DFT results

formula	symmetry	theory	result
YPm$_4$Ce$_3$N$_8$	No. 166	r2SCAN meta-GGA	V$_{zz}$(Y) 1.14 ×10²¹ V/m²; EFG asymmetry parameter η at the Y site 0.00
PbBAsO$_5$	No. 144	r2SCAN meta-GGA	V$_{zz}$(Pb) -12.1 ×10²¹ V/m²; EFG asymmetry parameter η at the Pb site 0.26; V$_{zz}$(B) -0.76 ×10²¹ V/m²; EFG asymmetry parameter η at the B site 0.84; size of the B NMR quadrupolar coupling C$_Q$ 0.744 MHz; B NQR frequency ν$_{NQR}$ (highest line) 0.414 MHz
Zn$_2$Au$_6$Pd	No. 12	r2SCAN meta-GGA	V$_{zz}$(Pd) -0.33 ×10²¹ V/m²; size of the Pd NMR quadrupolar coupling C$_Q$ 5.20 MHz; Pd NQR frequency ν$_{NQR}$ (highest line) 1.54 MHz; V$_{zz}$(Zn) -5.02 ×10²¹ V/m²; EFG asymmetry parameter η at the Zn site 0.42
Rh$_2$CoK$_3$Se$_6$	No. 12	r2SCAN meta-GGA	V$_{zz}$(Co) 0.59 ×10²¹ V/m²; EFG asymmetry parameter η at the Co site 0.14; size of the Co NMR quadrupolar coupling C$_Q$ 6.01 MHz; Co NQR frequency ν$_{NQR}$ (highest line) 1.29 MHz; V$_{zz}$(Rh) 1.76 ×10²¹ V/m²; EFG asymmetry parameter η at the Rh site 0.03
Zn$_5$Ni$_3$La$_2$	No. 115	r2SCAN meta-GGA	V$_{zz}$(La) -2.02 ×10²¹ V/m²; EFG asymmetry parameter η at the La site 0.21; size of the La NMR quadrupolar coupling C$_Q$ 10.0 MHz; La NQR frequency ν$_{NQR}$ (highest line) 2.14 MHz
AlCr$_4$Ta$_5$	No. 123	r2SCAN meta-GGA	V$_{zz}$(Al) -0.51 ×10²¹ V/m²; EFG asymmetry parameter η at the Al site 0.00; size of the Al NMR quadrupolar coupling C$_Q$ 1.82 MHz; Al NQR frequency ν$_{NQR}$ (highest line) 0.546 MHz
Mn$_4$YB	No. 191	r2SCAN meta-GGA	V$_{zz}$(B) -0.40 ×10²¹ V/m²; EFG asymmetry parameter η at the B site 0.00; size of the B NMR quadrupolar coupling C$_Q$ 0.391 MHz; B NQR frequency ν$_{NQR}$ (highest line) 0.195 MHz
BaCdS$_2$O$_8$	No. 12	r2SCAN meta-GGA	V$_{zz}$(S) -0.75 ×10²¹ V/m²; EFG asymmetry parameter η at the S site 0.33; size of the S NMR quadrupolar coupling C$_Q$ 1.26 MHz; S NQR frequency ν$_{NQR}$ (highest line) 0.639 MHz
C$_9$H$_5$N$_2$NiS$_2$	No. 15	r²SCAN+rVV10	V$_{zz}$(Ni) 11.5 ×10²¹ V/m²; EFG asymmetry parameter η at the Ni site 0.96; size of the Ni NMR quadrupolar coupling C$_Q$ 45.0 MHz; Ni NQR frequency ν$_{NQR}$ (highest line) 25.7 MHz
LaCo5Si3	Cmcm	r2SCAN meta-GGA	V$_{zz}$(La) 2.20 ×10²¹ V/m²; EFG asymmetry parameter η at the La site 0.87; size of the La NMR quadrupolar coupling C$_Q$ 11.0 MHz; La NQR frequency ν$_{NQR}$ (highest line) 2.16 MHz
SbH$_4$PO$_4$F$_6$	No. 15	r²SCAN+rVV10	V$_{zz}$(Sb) 3.86 ×10²¹ V/m²; EFG asymmetry parameter η at the Sb site 0.17; size of the Sb NMR quadrupolar coupling C$_Q$ 50.6 MHz; Sb NQR frequency ν$_{NQR}$ (highest line) 15.1 MHz; V$_{zz}$(P) 2.04 ×10²¹ V/m²; EFG asymmetry parameter η at the P site 0.74
Ni$_2$SrP$_2$	No. 139	r2SCAN meta-GGA	V$_{zz}$(Sr) -1.11 ×10²¹ V/m²; EFG asymmetry parameter η at the Sr site 0.00; size of the Sr NMR quadrupolar coupling C$_Q$ 8.21 MHz; Sr NQR frequency ν$_{NQR}$ (highest line) 1.37 MHz; V$_{zz}$(Ni) 1.46 ×10²¹ V/m²; EFG asymmetry parameter η at the Ni site 0.00
Rh$_2$MgSr$_3$O$_9$	No. 164	r2SCAN meta-GGA	V$_{zz}$(Mg) -0.02 ×10²¹ V/m²; V$_{zz}$(Rh) -0.98 ×10²¹ V/m²; EFG asymmetry parameter η at the Rh site 0.00
SrSn2P2	R-3m	r²SCAN+rVV10	V$_{zz}$(Sr) -0.19 ×10²¹ V/m²; EFG asymmetry parameter η at the Sr site 0.00; size of the Sr NMR quadrupolar coupling C$_Q$ 1.41 MHz; Sr NQR frequency ν$_{NQR}$ (highest line) 0.234 MHz; V$_{zz}$(Sn) -7.81 ×10²¹ V/m²; EFG asymmetry parameter η at the Sn site 0.00
GaNbSb	No. 129	r2SCAN meta-GGA	V$_{zz}$(Nb) -3.90 ×10²¹ V/m²; EFG asymmetry parameter η at the Nb site 0.00; size of the Nb NMR quadrupolar coupling C$_Q$ 30.2 MHz; Nb NQR frequency ν$_{NQR}$ (highest line) 5.03 MHz; V$_{zz}$(Ga) -7.34 ×10²¹ V/m²; EFG asymmetry parameter η at the Ga site 0.00
CuCr2O7·2H2O	P21/c	r²SCAN+U+rVV10	V$_{zz}$(Cu) -18.1 ×10²¹ V/m²; EFG asymmetry parameter η at the Cu site 0.26; size of the Cu NMR quadrupolar coupling C$_Q$ 96.3 MHz; Cu NQR frequency ν$_{NQR}$ (highest line) 48.7 MHz